First-principles data

1. rock-salt ScP in Fm-3m: PBEsol conventional cell volume (Z = 4) 144.7 Å³